First-principles data

orthorhombic LiV₂O₅ (space group Pnma) by r²SCAN+U => separation of the two highest valence bands in the VBM spin channel 0.00 eV
orthorhombic BaAu₂GeTe₄ (space group I222) by r²SCAN with spin–orbit coupling (remark: The undoped crystal's own electrons and holes change the coefficient by 10 μV/K or more up to 10¹⁹ per cm³ at 300 K, up to 10²⁰ at 600 K and up to 10²⁰ at 900 K, and the second set's often at heavier doping and lower temperature too. Those values hang on the overlap, and on giving electrons and holes the same relaxation time. r2SCAN can close a real gap. HSE06 gives these bands a gap of 0.11 eV) => thermoelectric power of the undoped crystal parallel to the a axis at 300 K -29 μV K⁻¹, thermoelectric power of the undoped crystal parallel to the a axis at 600 K -60 μV K⁻¹, thermoelectric power of the undoped crystal parallel to the a axis at 900 K -66 μV K⁻¹, S_b (undoped, 300 K) 41 μV K⁻¹, S_b (undoped, 600 K) 66 μV K⁻¹, S_b (undoped, 900 K) 67 μV K⁻¹
C14H8S2 (space group P21/c) by r²SCAN+rVV10 => bulk modulus divided by modulus of rigidity 2.37, speed of longitudinal sound waves 3.53 km/s, sound velocity v_T (shear mode) 1.83 km/s, Debye-averaged speed of sound 2.05 km/s, Debye temp. 277 K, κ_L,min 0.82 W/mK
Fm-3m SrS(100) on F-43m GaSb(100) by r²SCAN+rVV10 with HSE06 band edges => valence band offset ΔE_v (positive if lower in GaSb) -2.58 eV, conduction band offset ΔE_c (positive if lower in GaSb) 0.22 eV